Calculated properties

[SevenNet-0 (machine-learned potential)] TaNbC2 in Fd-3m: unit cell volume = 725.8 Å³, number of atoms in the cell = 64